ZnP2 (Pna21) by HSE06 -> conventional cell volume 239.9 Å³, number of formula units Z 4
Cr2GeC MAX phase by PBE0 -> conventional cell volume 98.48 Å³, number of atoms in the cell 8
orthorhombic Sm2CrNiSi4 (No. 59) by r2SCAN -> volume of the unit cell 279.8 Å³, number of formula units Z 2
HfWCN (P31m) by r2SCAN -> cell volume 134.1 Å³, number of atoms in the cell 12
rhombohedral HfSTe (No. 160) by r2SCAN -> volume of the unit cell (hexagonal axes) 248.0 Å³, number of atoms in the cell 9, volume per atom 27.56 Å³
hexagonal LaPdAuSn (No. 186) by r2SCAN -> unit-cell volume (8 atoms) 184.2 Å³, volume per atom 23.03 Å³
tetragonal Ti4ZnAl11 (No. 99) by r2SCAN -> volume of the unit cell 247.8 Å³, number of atoms in the cell 16, volume per atom 15.49 Å³
tetragonal NbIr2Cu (No. 123) by LDA -> conventional cell volume (4 atoms) 55.55 Å³
orthorhombic CaMgNi (No. 62) by r2SCAN -> cell volume V (12 atoms) 251.5 Å³, volume per atom 20.96 Å³
CsCl-type LiAg by r2SCAN -> volume of the conventional unit cell 31.09 Å³, number of formula units Z 1
cubic Sc4Po3Te (No. 221) by HSE06 -> cell volume V (Z = 1) 215.2 Å³
trigonal CaAl2Ge2 (No. 164) by r2SCAN -> unit-cell volume (Z = 1) 107.7 Å³, volume per atom 21.53 Å³
triclinic LiTaNF3 (No. 1) by r2SCAN+D4 -> volume of the conventional unit cell (Z = 2) 154.9 Å³
Na2BaSnS4 (I-42m) by vdW-DF-cx -> conventional cell volume (Z = 2) 417.9 Å³, volume per atom 26.12 Å³
tetragonal Cr2CuB2 (No. 119) by r2SCAN -> unit cell volume 182.4 Å³, number of atoms in the cell 20, volume per atom 9.120 Å³
AlB2-type CrB2 by BEEF-vdW -> unit cell volume 23.22 Å³, number of atoms in the cell 3
wurtzite CdSe (No. 186) by AM05 -> unit-cell volume 116.2 Å³, number of formula units Z 2
tetragonal RuAsO4 (No. 109) by r2SCAN -> cell volume V 242.4 Å³, number of atoms in the cell 24
orthorhombic SnO2 (No. 62) by HSE06 -> cell volume 139.0 Å³, number of atoms in the cell 12
tetragonal RuRh2Zn (No. 119) by SevenNet-0 (machine-learned potential) -> unit cell volume (Z = 2) 112.3 Å³
CoAgCu2Al6 (P3m1) by PBEsol -> cell volume (Z = 1) 148.6 Å³
tetragonal WAl2Cu (No. 123) by LDA -> volume of the conventional unit cell 54.78 Å³, number of formula units Z 1, volume per atom 13.69 Å³
triclinic AuScTe3 (No. 2) by r2SCAN+rVV10 -> unit cell volume (10 atoms) 299.6 Å³, volume per atom 29.96 Å³
hexagonal PdGe (No. 194) by RPBE (remark: doubtful: it relaxed to a cell whose proportions differ from the given one's by over 8%) -> cell volume (Z = 2) 71.03 Å³